Calculated properties

Bi<sub>3</sub>O<sub>4</sub>Br [P4/mmm, No. 123] by HSE06 hybrid DFT => cell volume V 145.0 Å³, number of atoms in the cell 8, volume per atom 18.12 Å³
BaCd intermetallic [Pm-3m, No. 221] by PET-OMat-S (machine-learned potential) => cell volume 77.94 Å³, number of atoms in the cell 2
Ta<sub>3</sub>Os intermetallic [P4/mmm, No. 123] by r2SCAN meta-GGA => unit cell volume (Z = 1) 67.56 Å³
MgPb<sub>2</sub>SnSeS<sub>3</sub> [Pm, No. 6] by BLYP (remark: doubtful: this method may have relaxed the cell to another structure than the given one) => unit cell volume 221.0 Å³, number of atoms in the cell 8
Na4 Se5 U1 [I4/m] by r2SCAN meta-GGA => volume of the unit cell (Z = 2) 505.0 Å³
MnIrCoSn intermetallic [F-43m, No. 216] by CHGNet 0.3.0 (machine-learned potential) => unit cell volume 235.5 Å³, number of formula units Z 4
TiNbAl<sub>6</sub> intermetallic [C2/m, No. 12] by r2SCAN meta-GGA => unit-cell volume 251.4 Å³, number of atoms in the cell 16
sodium scandium oxide NaScO<sub>2</sub> [I4<sub>1</sub>/amd, No. 141] by vdW-DF3-opt1 => volume of the unit cell 179.5 Å³, number of formula units Z 4, volume per atom 11.22 Å³
BaZnGa<sub>2</sub>In intermetallic [I-4m2, No. 119] by SOGGA => unit cell volume 226.1 Å³, number of atoms in the cell 10
In2AlGaTe4 [P3m1] by vdW-DF-C09 => unit cell volume 263.2 Å³, number of formula units Z 1, volume per atom 32.90 Å³
lead tin molybdenum oxide PbSnMoO<sub>6</sub> [P312, No. 149] by DFT (PBE) => unit-cell volume 134.0 Å³, number of formula units Z 1, volume per atom 14.89 Å³
nickel zinc germanide NiZnGe [P4/nmm, No. 129] by r2SCAN meta-GGA => volume of the unit cell (6 atoms) 84.30 Å³
Zr<sub>4</sub>CN [Cmmm, No. 65] by PET-OMAD-S (machine-learned potential) => unit cell volume (12 atoms) 193.3 Å³
SrCuSn intermetallic [Imm2, No. 44] by r2SCAN meta-GGA => unit cell volume 891.4 Å³, number of atoms in the cell 36
indium gallium antimonide InGa<sub>2</sub>Sb<sub>3</sub> [P3m1, No. 156] by RPBE => unit-cell volume (Z = 1) 200.0 Å³
Mg<sub>4</sub>ZnGa<sub>3</sub> intermetallic [P4/mmm, No. 123] by r2SCAN meta-GGA => cell volume (Z = 1) 145.9 Å³
LiBa<sub>3</sub>Zr<sub>5</sub>Nb<sub>3</sub>O<sub>21</sub> [Cmc2<sub>1</sub>, No. 36] by r2SCAN meta-GGA => unit cell volume (132 atoms) 1865 Å³
MgV2O4 [C2/c] by r²SCAN+U => unit cell volume (28 atoms) 297.4 Å³
ZrPtAl intermetallic [Pnma, No. 62] by r2SCAN meta-GGA => unit-cell volume (12 atoms) 212.6 Å³
Ti4HfSiN2 [P-6m2] by r²SCAN+rVV10 => conventional cell volume (8 atoms) 107.2 Å³
cesium nickel iron oxide Cs<sub>2</sub>NiFeO<sub>4</sub> [P-1, No. 2] by r²SCAN+U => cell volume (Z = 2) 283.5 Å³, volume per atom 17.72 Å³
1T-HfSe<sub>2</sub> [P-3m1, No. 164] by r²SCAN+D3(BJ) => conventional cell volume (Z = 1) 75.25 Å³, volume per atom 25.08 Å³
Cu6SnSb [Pmm2] by PET-MAD-S 1.6 (machine-learned potential) => cell volume V 114.3 Å³, number of atoms in the cell 8
titanium silicide TiSi<sub>2</sub> [Fm-3m, No. 225] by DFT-LDA => cell volume V (12 atoms) 198.1 Å³
rhombohedral BiAlO<sub>3</sub> [R3c, No. 161] by DFT (PBEsol) => volume of the conventional unit cell (hexagonal axes, 30 atoms) 332.6 Å³
Hf3Mo2WC3N3 [P31m] by DFT (PBEsol) => unit cell volume (Z = 1) 131.5 Å³
sodium tungsten oxide Na<sub>4</sub>WO<sub>5</sub> [I4, No. 79] by DFT (PBEsol) => volume of the unit cell (Z = 2) 251.3 Å³, volume per atom 12.57 Å³
lutetium scandium sulfide LuScS<sub>2</sub> [P6<sub>3</sub>/mmc, No. 194] by r2SCAN meta-GGA => unit-cell volume (Z = 2) 149.9 Å³
Na<sub>2</sub>In<sub>2</sub>TeSe<sub>3</sub> [C2, No. 5] by DFT (PBEsol) => conventional cell volume (16 atoms) 505.0 Å³
hafnium sulfide Hf<sub>2</sub>S [P-3m1, No. 164] by r²SCAN+SOC => unit cell volume 57.77 Å³, number of atoms in the cell 3
TaMoSi [Pnma] by SevenNet-l3i5 (machine-learned potential) => cell volume V 187.7 Å³, number of atoms in the cell 12, volume per atom 15.64 Å³
molybdenum oxide MoO<sub>3</sub> [P-42<sub>1</sub>m, No. 113] by AM05 => volume of the unit cell (Z = 4) 225.3 Å³, volume per atom 14.08 Å³